Computed values

## trigonal Cd3Hg3S2Se4 (space group P-3m1)
PET-OMat-S (machine-learned potential) results
cell volume (Z = 1): 277.8 Å³

## orthorhombic Li2PbCdTe4 (lithium lead cadmium telluride) (space group Pmn2_1)
r²SCAN+rVV10 results
cell volume (Z = 2): 531.4 Å³
volume per atom: 33.21 Å³

## monoclinic Al4TiO8 (aluminum titanium oxide) (space group C2/m)
HSEsol results
cell volume: 259.1 Å³
number of formula units Z: 2

## rhombohedral Al7As4Sb3 (space group R3m)
PBEsol results
cell volume (hexagonal axes): 1070 Å³
number of formula units Z: 3

## triclinic Lu4As2O9 (space group P1)
r²SCANh results
cell volume (15 atoms): 238.4 Å³

## Pd5Sn (space group R32)
r²SCAN+SOC results
cell volume (hexagonal axes, Z = 3): 281.2 Å³

## rhombohedral RhTeS2 (space group R-3m)
PBEsol results
cell volume (hexagonal axes): 247.5 Å³
number of formula units Z: 3

## tetragonal Mn2Fe3Sb4 (manganese iron antimonide) (space group P4_2/m)
r²SCAN results
cell volume: 359.3 Å³
number of atoms in the cell: 18

## monoclinic Na2Mn(CO3)(SO4) (space group P2_1/m)
r²SCAN+U results
cell volume: 320.6 Å³
number of formula units Z: 2

## trigonal MnVPAs (space group P3m1)
MACE-MPA-0 (machine-learned potential) results
cell volume (4 atoms): 55.37 Å³

## monoclinic FeCr5S8 (iron chromium sulfide) (space group C2/m)
r²SCAN results
cell volume (28 atoms): 474.3 Å³

## orthorhombic K2Cu2GeS4 (space group C222)
HSE06 results
cell volume (Z = 2): 393.5 Å³